Calculated properties

compound & symmetry & case & theory & remark & result \\
\hline
CrMnNaF$_6$ & P321, no. 150 & at 300 K & r2SCAN+U & - & lattice thermal conductivity within one 100 nm grain (a) 1.9 W/(m K); lattice thermal conductivity within one 100 nm grain (b) 1.9 W/(m K); lattice thermal conductivity within one 100 nm grain (c) 1.5 W/(m K) \\
RuCu$_3$K$_2$F$_{12}$ & R$\bar{3}$m, no. 166 & - & r2SCAN+U & - & mean Bader basin volume (K) 23.5 Å³; mean Bader basin volume (Cu) 9.1 Å³; mean Bader basin volume (Ru) 10.6 Å³; mean Bader basin volume (F) 15.0 Å³ \\
Rh$_2$MgSc$_3$ & P4/mmm, no. 123 & - & DFT (r2SCAN) & - & states at the Fermi level per eV per atom of its element (Sc 3d) 0.48; states at the Fermi level per eV per atom of its element (Rh 4d) 0.41 \\
amorphous Hf$_{33.33}$O$_{66.67}$ & - & sulfur substituting for oxygen & hybrid DFT (HSE06) & this method missed its lab check; a learned potential made the glass & standard deviation over sites of the vertical level above valence band (charge +1 to +2) 0.52 eV; standard deviation over sites of the vertical level above valence band (charge +1 to 0) 0.47 eV; standard deviation over sites of the vertical level above valence band (charge 0 to +1) 0.15 eV; standard deviation over sites of the vertical level above valence band (charge -1 to 0) 0.23 eV \\
CrRuTe3 & P-6m2 & - & r2SCAN+rVV10 & - & density 7.26 g/cm³; energy above competing phases 170 meV/atom; cohesive energy 3.84 eV/atom; states at Fermi level 0.54 per eV per atom \\
Nb3Rh3Ir2 & Pmmm & - & DFT (r2SCAN) & - & reflectance (450 nm) 63 %; reflectance (550 nm) 62 %; reflectance (633 nm) 62 %; reflectance (650 nm) 62 % \\
BeZrO3 & R-3c & - & hybrid DFT (HSE06) & - & calculated least direct gap 6.11 eV; calculated band gap with spin-orbit coupling 5.77 eV; density 4.66 g/cm³; energy above competing phases 142 meV/atom \\
TiAl3-type Pd$_3$V & - & +3% shear strain between [100] and [001] & DFT (r2SCAN) & - & lowest optical phonon at the zone centre (negative if imaginary) 142.5 cm⁻¹ \\